DFT results

compound, symmetry, system, method, Sommerfeld coefficient [mJ/(mol K²)], observed
B20 manganese silicide (MnSi), -, "+2.25% (001) biaxial strain, out-of-plane dimension fixed", PBEsol+DMFT, 15.530, "unstrained MnSi (P213): Sommerfeld coefficient = 38 mJ/(mol K²) (early sample of moderate quality, heat capacity)"
V2Ir3Zn, P4/mmm, -, PBEsol+DMFT, 16.254, -
NbO-type molybdenum mononitride (MoN), -, -, PBEsol+DMFT, 2.294, -
trigonal IrNi3Ru5, "P31m, no. 157", -, PBEsol+DMFT, 40.905, -
orthorhombic AlCo5PtW, "Amm2, no. 38", -, PBEsol+DMFT, 37.912, -
CoPt3Ni4, P4/mmm, -, PBEsol+DMFT, 89.28, -
hexagonal Ni5Zn, "P-62m, no. 189", -, PBEsol+DMFT, 76.68, -
tetragonal AuBa2CoN, "P4/mmm, no. 123", external pressure of 1.5 GPa, PBEsol+DMFT, 20.725, -
(010) orthorhombic NiPTa surface, "Pnma, no. 62", 3.6-Å-thick slab, PBEsol+DMFT, 2.991, -
orthorhombic Ni5Ru, "Cmmm, no. 65", -, PBEsol+DMFT, 32.916, -
trigonal MoSe3TeZr, "P3m1, no. 156", shear strain of +4.5% between the [1-100] and [0001] directions, PBEsol+DMFT, 5.070, -
cubic MgNV3, "Pm-3m, no. 221", -, PBEsol+DMFT, 36.865, -
orthorhombic ruthenium monoboride (RuB), "Immm, no. 71", -, PBEsol+DMFT, 1.588, -
(0001) trigonal In2Pd2Sc surface, "P-3m1, no. 164", 16.4-Å-thick slab, PBEsol+DMFT, 5.510, -
tetragonal CCr2Ge2La, "P4/mmm, no. 123", -, PBEsol+DMFT, 22.806, -
(100) tetragonal FeIr8 surface, "I4/mmm, no. 139", 8.1-Å-thick slab, PBEsol+DMFT, 43.812, -
cubic Ni3Rh, "Pm-3m, no. 221", -, PBEsol+DMFT, 30.980, -
Co3Cr, -, "(0001) slab, t ≈ 8 Å, outermost Co atoms replaced with Ir", PBEsol+DMFT, 18.340, -
CaNiOS, Cmc21, -, PBEsol+DMFT, 19.068, -
orthorhombic NbSi4V2W, "Pmm2, no. 25", -, PBEsol+DMFT, 13.320, -
orthorhombic CoMo3Ni2Pt2, "Pmmm, no. 47", -, PBEsol+DMFT, 27.208, -
orthorhombic AsNiZr, "Cmcm, no. 63", -, PBEsol+DMFT, 6.150, -
Ir4Co, I4/m, "(110) surface, 8.4 Å film", PBEsol+DMFT, 29.455, -
rhombohedral Rh3Sr2Zn, "R-3m, no. 166", -, PBEsol+DMFT, 9.078, -